Computed values

We ran r2SCAN meta-GGA on Co12Ga3Sc2Y (P6/mmm, no. 191) and found that its total spin moment per formula unit is 0.00 μB.

When wurtzite-derived MoN4Zn3 is calculated with r2SCAN meta-GGA, the total spin moment per formula unit is 0.00 μB.

When Th2Be2AlSi (P-6m2) is calculated with r2SCAN meta-GGA, the total spin moment per formula unit is 0.00 μB.

When Ag3F7Re (Cm, no. 8) is calculated with HSE06 hybrid DFT (remark: another spin order may be lower), the total spin moment per formula unit is 3.00 μB.

When CoMnCr4Se8 (F-43m) is calculated with mBEEF (remark: not the ground state), the total spin moment per formula unit is 20.00 μB.

We ran r2SCAN meta-GGA on Ba3In2O6 (I4/mmm, no. 139) and found that its total spin moment per formula unit is 0.00 μB.

When HoTl (Pm-3m, no. 221) is calculated with DFT (PBE) (remark: 4f moments left out), the total spin moment per formula unit is 0.00 μB.

When full-Heusler Co2FeSi is calculated with DFT-LDA, the total spin moment per formula unit is 4.85 μB.

When AlF4NO (Pmmn, no. 59) is calculated with r²SCAN+rVV10, the total spin moment per formula unit is 0.00 μB.

When InNi2Y3 (Amm2, no. 38) is calculated with r2SCAN meta-GGA, the total spin moment per formula unit is 0.00 μB.

We ran r²SCAN+rVV10 on BBe2F2KO3 (R-3c, no. 167) and found that its total spin moment per formula unit is 0.00 μB.

When VZr2Se5S (Cm) is calculated with HSE06+D3(BJ) (remark: another spin order may be lower), the total spin moment per formula unit is 1.00 μB.